Calculated properties

| Formula | Symmetry | Theory | Magnetic moment per atom [μB per atom] |
|---|---|---|---|
| CaPbMnSe3 | Cmcm | r²SCAN+rVV10 | 0.00 |